Computed values

CrNO5Ta2 in Pmn21 by r2SCAN+U -> hole effective mass along b 3.7 m₀, hole effective mass along a 4.8 m₀, effective hole mass along the crystallographic c axis 40 m₀
Cs3H5Zn in I4/mcm by r2SCAN with HSE06 band edges -> p-type pinning level above the valence band edge 2.09 eV, n-type doping limit below the CBM 0.31 eV
BaS2 in C2/c by HSE06 hybrid DFT -> calculated smallest direct gap 2.73 eV
BaSmTcN4 in P21/m by r2SCAN meta-GGA -> hole effective mass along b 1.0 m₀, hole mass 7° off [101] 7.6 m₀, hole mass 6° off [10−1] 10 m₀
Sr2ZnF6 in Cmce, electrons by HSE06 + SOC -> 600 K Seebeck coefficient when doped to 1e+18 carriers per cubic centimeter -520 μV K⁻¹, 600 K Seebeck coefficient when doped to 1e+19 carriers per cubic centimeter -324 μV K⁻¹, 600 K Seebeck coefficient when doped to 1e+20 carriers per cubic centimeter -144 μV K⁻¹, 600 K Seebeck coefficient when doped to 1e+21 carriers per cubic centimeter -38 μV K⁻¹
hR24-B3W in R-3m by HSE06 hybrid DFT -> calculated band gap 0.0 eV
TaZn4Zr in F-43m by r2SCAN meta-GGA -> reflectivity (450 nm) 43 %, reflectivity (550 nm) 51 %, reflectivity (633 nm) 53 %, reflectivity (650 nm) 55 %
interface between VCoSi and 6H-SiC(0001) by r2SCAN with HSE06 band edges (remark: this method failed its lab check) -> n-type Schottky barrier height 0.95 eV, p-type Schottky barrier height 1.96 eV
Ga4Ir2NiSr in R-3m by r2SCAN meta-GGA -> D(EF) with spin-orbit interaction 0.43 per eV per atom
a-In0.7Lu0.3O0.91N0.39/gallium nitride by r2SCAN with hybrid band edges (remark: a learned potential made the glass; this method failed a lab check: barrier for electrons) -> conduction band offset (CBO, In0.7Lu0.3O0.91N0.39 relative to GaN) -1.301 eV
In3Ti4W in P4/mmm by r2SCAN meta-GGA -> 11 component of the elastic stiffness tensor in Voigt notation 178 GPa, 12 component of the elastic stiffness tensor in Voigt notation 90.8 GPa, 13 component of the elastic stiffness tensor in Voigt notation 91.5 GPa, 33 component of the elastic stiffness tensor in Voigt notation 126 GPa, 44 component of the elastic stiffness tensor in Voigt notation 81.6 GPa, 66 component of the elastic stiffness tensor in Voigt notation 62.3 GPa
Cd2MgSe4Zn in R3m by GGA-PBEsol -> elastic tensor component C13 36.56 GPa, elastic tensor component C33 88.70 GPa, elastic tensor component C44 14.56 GPa, Poisson's ratio (Hill) 0.354, polycrystalline longitudinal elastic wave velocity vl 3.886 km/s, polycrystalline transverse sound velocity 1.849 km/s